DFT results

According to crystal optics for second-harmonic generation (r2SCAN's bands, shifted to HSE06's gap), hexagonal KB3N3F [P-6, no. 174] (wavelength: 1550) has a 1550 nm birefringence of 0.308 and a shortest wavelength generated by phase-matched frequency doubling of 210 nm.